Crystal; Symmetry; Method; Maximum atomic-sphere spin moment excluding 4f moments [μ_B]; Splitting between spin-up and spin-down bands averaged over the top 1 eV of filled states [eV]; avg. spin splitting (CBM to CBM + 1 eV) [eV]; Maximal spin polarization P of the charge current [%]; Energy by which the best altermagnetic configuration is favored over the best non-altermagnetic one [meV per magnetic atom]
NdVGe3; P63/mmc; r2SCAN meta-GGA; 1.53; 0.042; 0.056; 0.0; 48